Simulation summary

| Formula | Space group | System | lab value | Theory | Remark | Result |
|---|---|---|---|---|---|---|
| Ge3SiC | C2/m, #12 | - | - | GFN1-xTB (tight binding) | - | density of states within about 0.4 eV of the Fermi level 0.106 states/eV per atom |
| La2Pd3Ge4Si | P-4m2, #115 | - | - | DFT (r2SCAN) | - | field gradient Vzz (La) 3.98 ×10²¹ V/m²; field gradient's asymmetry (La) 0.92; quadrupole coupling size (La) 19.8 MHz; highest NQR line (La) 3.87 MHz; field gradient Vzz (Si) -4.81 ×10²¹ V/m²; field gradient's asymmetry (Si) 0.00 |
| marcasite FeS2 | - | (001) biaxial strain, ε = +0.75% | unstrained FeS2 (pyrite, Pa-3): thermal conductivity = 38.9 W/(m K) (single crystal, 295 K) | DFT-PBEsol | - | lowest optical phonon at the zone centre (negative if imaginary) 207.2 cm⁻¹; mean lattice thermal conductivity at 300 K 62.67 W/(m K); mean lattice thermal conductivity at 300 K with a single isotope of each element 68.07 W/(m K) |
| CaTiO3(001) [Pnma] with an Y2C(10-14) [R-3m] overlayer | - | - | - | r2SCAN+rVV10 | this method failed a lab check: work of separation | work of separation 1.30 J/m² |
| LaBO3 | Cmcm, #63 | temperature: 300 | - | DFT (r2SCAN) | - | free path beyond which half of the heat is carried at 300 K by the Boltzmann equation in r2SCAN 1.4 nm |
| FeAuNi | I4mm, #107 | - | - | LDA (VWN) | - | net magnetic moment 1.10 μB per atom |
| Cs6H5I | C2/m, #12 | - | - | r2SCAN+rVV10 | - | field gradient Vzz (I) 0.76 ×10²¹ V/m²; field gradient's asymmetry (I) 0.99; quadrupole coupling size (I) 12.7 MHz; highest NQR line (I) 3.35 MHz |
| NiCoF4 | Cmmm | - | - | r2SCAN+U | - | energy above hull 1 meV/atom; density 4.69 g/cm³ |
| C15 ThRu2(111) slab | - | Ru termination above Th | - | DFT (r2SCAN) | - | work function 3.40 eV |
| V4Fe2NiPtSn4 | I-4 | on the lattice of Nb4Fe2NiPtSn4 | - | SCAN0 | - | calculated band gap 1.63 eV |
| CaRh3ZnSi | P-6m2, #187 | - | - | DFT (r2SCAN) | - | formation energy -0.69 eV per atom |
| CuAl8 | I4/mmm | +2% biaxial strain in the (001) plane | - | DFT (r2SCAN) | doubtful | energy relative to the unstrained cell 7.948 meV/atom |
| C6H7ClN2O2 | P-1, #2 | - | - | r2SCAN+rVV10 | - | electron mass (at 4° from [011]) 2.1 m_e; electron mass (at 15° from [01−1]) 4.7 m_e; electron mass (at 6° from the normal to the bc plane) 13 m_e |
| Ba2PdAl2 | R-3m, #166 | - | - | DFT (r2SCAN) | - | electrons outside the atoms per formula unit 0.03 |
| Sc2Zr2N3 | C2/m, #12 | - | - | DFT (r2SCAN) | - | elastic constant (C46) 10.7 GPa |
| Ti6Nb2V | C2/m, #12 | - | - | DFT (r2SCAN) | - | mean Bader basin volume (Ti) 14.9 Å³; mean Bader basin volume (Nb) 22.7 Å³; mean Bader basin volume (V) 20.8 Å³ |